DFT results

Task: estimate the PW91 result for rock-salt TaC [Fm-3m].
Answer: conventional cell volume (8 atoms) 90.22 Å³